Calculated properties

With r2SCAN, we obtain for Y₂SiO₄S (Pbcm, No. 57) a S_vib(50 K) of 8.0 J/(mol K), a S_vib(100 K) of 36.0 J/(mol K), a S_vib(200 K) of 100.0 J/(mol K), a S_vib(298 K) of 153.6 J/(mol K), a S_vib(600 K) of 269.6 J/(mol K) and a S_vib(1000 K) of 365.6 J/(mol K). Calculations on InMnBiO₆ (P3̄1c, No. 163) with r2SCAN+U yield a S_vib(50 K) of 10.8 J/(mol K), a S_vib(100 K) of 40.5 J/(mol K), a S_vib(200 K) of 106.2 J/(mol K), a S_vib(298 K) of 166.5 J/(mol K), a S_vib(600 K) of 299.7 J/(mol K) and a S_vib(1000 K) of 409.5 J/(mol K). With r2SCAN, we obtain for AlLi₅S₄ (P2₁/m, No. 11) a S_vib(50 K) of 13 J/(mol K), a S_vib(100 K) of 55 J/(mol K), a S_vib(200 K) of 153 J/(mol K), a S_vib(298 K) of 232 J/(mol K), a S_vib(600 K) of 391 J/(mol K) and a S_vib(1000 K) of 516 J/(mol K). With r2SCAN, we obtain for monoclinic barium carbonate (BaCO3) a S_vib(50 K) of 12.5 J/(mol K), a S_vib(100 K) of 39.5 J/(mol K), a S_vib(200 K) of 82.5 J/(mol K), a S_vib(298 K) of 113.0 J/(mol K), a S_vib(600 K) of 179.0 J/(mol K) and a S_vib(1000 K) of 235.5 J/(mol K). Experiment gives BaCO3 (witherite, Pnma) a standard entropy of 112.1 J/(mol K) (298.15 K).